With SevenNet-0 (machine-learned potential), we obtain for TiCuF₆ (Fm3̄m, cubic) a unit-cell volume (Z = 4) of 473.7 Å³.
With OFR2, we obtain for Al₂In₃BP₆ (P3m1, trigonal) a cell volume V (12 atoms) of 257.5 Å³.